Calculated properties

Br6LiTiTl2 (C2/m, No. 12) / r²SCAN+U+rVV10 / magnetic moment 0.0 μB/atom